Calculated properties

r2SCAN+rVV10 predicts that Cs2AlOHF5 (P2) has a net magnetic moment of 0.00 μB/formula unit.
r2SCAN+rVV10 predicts that CuTc2O8 (P-1) has a net magnetic moment of 0.00 μB/formula unit.
DFT (PBEsol) gives Ni4Be2Zn (I4mm) a net magnetic moment of 0.00 μB/formula unit.
r2SCAN+rVV10 gives Cd9Te7Se2 (F-43m) a net magnetic moment of 0.00 μB/formula unit.
r2SCAN meta-GGA predicts that SnSb4O12 (Pbcn) has a net magnetic moment of 0.00 μB/formula unit.
r2SCAN+rVV10 gives Mg3ZnS4 (P-43m) a net magnetic moment of 0.00 μB/formula unit.
DFT (PBEsol) gives Sr2NiTeO6 (I4/m) (remark: not the ground state) a net magnetic moment of 2.0 μB/formula unit.
r2SCAN+rVV10 gives Hg2Br3Cl (Pmc21) a net magnetic moment of 0.00 μB/formula unit.
r2SCAN meta-GGA gives aluminium oxide (Al2O3) (P21/c) a net magnetic moment of 0.00 μB/formula unit.
v2-sregTM gives YInRu2O7 (Imma) (remark: not the ground state) a net magnetic moment of 4.00 μB/formula unit.
r2SCAN+U predicts that GaMoO4 (I41md) has a net magnetic moment of 0.00 μB/formula unit.
r2SCAN+U gives Bi2Cu5B4O14 (P-1) (remark: the magnetic order is undecided) a net magnetic moment of 1.0 μB/formula unit.
DFT (PBEsol) gives CoPt4Zn (P4/mmm) a net magnetic moment of 2.67 μB/formula unit.
r2SCAN+U gives CeY3(BO3)4 (R32) a net magnetic moment of 1.0 μB/formula unit.
r2SCAN+U predicts that CaMnCrO4 (Pc) has a net magnetic moment of 0.00 μB/formula unit.
MS2 gives spinel CdCr2O4 (Fd-3m) (remark: in its own antiferromagnetic order) a net magnetic moment of 0.00 μB/formula unit.
r2SCAN meta-GGA gives CaAg2GaF8 (P2/m) a net magnetic moment of 1.00 μB/formula unit.
r2SCAN+U predicts that VAsO3 (Pnma) has a net magnetic moment of 2.0 μB/formula unit.
r2SCAN meta-GGA predicts that NaMg4Pd5 (P4/mmm) has a net magnetic moment of 0.00 μB/formula unit.
vdW-DF-cx gives SnGeO3 (R-3) a net magnetic moment of 0.00 μB/formula unit.
HSE06 hybrid DFT predicts that copper aluminium ditelluride (CuAlTe2) (Pmc21) has a net magnetic moment of 0.00 μB/formula unit.
DFT (PBEsol) predicts that MnPdPtCo (P4mm) (remark: another spin order may be lower) has a net magnetic moment of 5.57 μB/formula unit.
r2SCAN+rVV10 gives Hf3GaGe4Te (I-4m2) a net magnetic moment of 0.00 μB/formula unit.
r2SCAN+U predicts that La2NiO5 (P21) (remark: the magnetic order is undecided) has a net magnetic moment of 0.00 μB/formula unit.